Computed values

Formula & Space group & System & Functional & Remark & Result & expt. \\
\hline
amorphous Si30B25Ca25Al20 oxide & - & - & r2SCAN+rVV10 & a learned potential made the glass & mass density 2.561 g/cm3; elastic modulus (E) 67.5 GPa; ⟨CN_cation⟩ 4.36; mean nearest-neighbour bond distance 1.891 Å; E$_{form}$ -3.04 eV per atom & - \\
Lu$_{3}$Sc$_{3}$V$_{6}$Ge$_{5}$Si & Imm2 & - & r²SCAN & - & ρ 6.80 g/cm3; signed distance to the hull of all other phases (positive above) 34 meV atom⁻¹; cohesive energy (E$_{coh}$) 4.97 eV per atom; density of states at the Fermi level 0.40 per eV per atom & - \\
DyMnGe & Pnma & - & r²SCAN & - & ρ 8.14 g/cm3 & - \\
Sr$_{2}$CrF$_{8}$ & C2/m & - & r2SCAN+U & - & ρ 3.85 g/cm3 & - \\
BaAu$_{2}$Si & P6$_{3}$/mmc & - & GGA-PBEsol & - & ρ 9.698 g/cm3; average nearest-neighbor distance 2.806 Å; unit cell dimension a 4.395 Å; length of lattice vector c 11.45 Å; average distance from the Au site to its 6 nearest neighbors 2.733 Å & - \\
TiRuO4 & Cc & - & r2SCAN+U & - & ρ 5.58 g/cm3; signed distance to the hull of all other phases (positive above) 40 meV atom⁻¹ & - \\
IrSiO$_{4}$ & P1 & - & r²SCAN & - & ρ 6.71 g/cm3; signed distance to the hull of all other phases (positive above) 79 meV atom⁻¹; cohesive energy (E$_{coh}$) 5.76 eV per atom; density of states at the Fermi level 0.21 per eV per atom & - \\
magnesium selenide (MgSe) & P4$_{2}$/mnm & - & r²SCAN & - & ρ 3.14 g/cm3; signed distance to the hull of all other phases (positive above) 30 meV atom⁻¹; cohesive energy (E$_{coh}$) 3.57 eV per atom & MgSe (phase not stated): density 4.21 g/cm³, cohesive energy 662 kJ/mol, or 3.43 eV per atom (heats of formation) \\
TiV$_{5}$ & C2/m & - & r²SCAN & - & ρ 5.81 g/cm3; signed distance to the hull of all other phases (positive above) 11 meV atom⁻¹; cohesive energy (E$_{coh}$) 4.67 eV per atom; density of states at the Fermi level 0.89 per eV per atom & - \\
MnFe6In4AlO18 & Amm2 & - & r2SCAN+U+rVV10 & - & ρ 5.77 g/cm3; signed distance to the hull of all other phases (positive above) 44 meV atom⁻¹ & - \\
Fe2Pd3CuZn2Al4 & P-3m1 & - & r²SCAN & - & ρ 7.60 g/cm3; cohesive energy (E$_{coh}$) 4.02 eV per atom; density of states at the Fermi level 0.424 per eV per atom & - \\
Pt$_{2}$GaSe$_{5}$F & P2$_{1}$/m & - & r2SCAN+rVV10 & - & ρ 7.58 g/cm3; signed distance to the hull of all other phases (positive above) 45 meV atom⁻¹; cohesive energy (E$_{coh}$) 4.11 eV per atom & - \\
Cu$_{2}$In$_{6}$O$_{5}$Br$_{5}$ & Cmcm & - & r²SCAN & - & ρ 5.28 g/cm3; signed distance to the hull of all other phases (positive above) 77 meV atom⁻¹; cohesive energy (E$_{coh}$) 3.56 eV per atom; density of states at the Fermi level 0.08 per eV per atom & - \\
Mo$_{3}$O$_{8}$ & Cmmm & - & HSE & - & ρ 4.79 g/cm3 & - \\
V4MoFe & P4/mmm & - & r²SCAN & - & ρ 7.37 g/cm3 & - \\
yttrium iodide (YI$_{3}$) & R$\bar{3}$ & spin-unpolarized & r2SCAN+rVV10 & - & ρ 4.62 g/cm3; cohesive energy (E$_{coh}$) 3.80 eV per atom & YI3 (R-3): cohesive energy 3.46 eV per atom (heats of formation); YI3 (trigonal, R-3): density 4.62 g/cm³ \\